Calculated properties

Crystal	Space group	Method	Bulk modulus [GPa]
monoclinic MgCuAu4	C2/m, No. 12	DFT (r2SCAN)	129
tetragonal Pd3Pb3Bi4	I422, No. 97	r²SCAN+rVV10	75
AgPt4Se8	F-43m	DFT (r2SCAN)	65
cubic TiMo2Cu	F-43m, No. 216	EAM (force field)	150
tetragonal CaMnCoGe2	I-4m2, No. 119	DFT (r2SCAN)	75
tetragonal SrCuZnGe2	I-4m2, No. 119	DFT (r2SCAN)	73
orthorhombic YCo2Zn3	Imma, No. 74	DFT (r2SCAN)	108
TiAl3-type Pd3Tl	I4/mmm	DFT (r2SCAN)	150
monoclinic ordered Hg0.25Zn0.75Te0.25Se0.75	Pm, No. 6	PET-MAD-S 1.6 (machine-learned potential)	53
orthorhombic Mn2ScO4	Imma, No. 74	r²SCAN+U	147
triclinic Li2Zn2Mo3O12	P-1, No. 2	r²SCAN+U	68
ScTiMn4	F-43m	PET-OMat-S (machine-learned potential)	166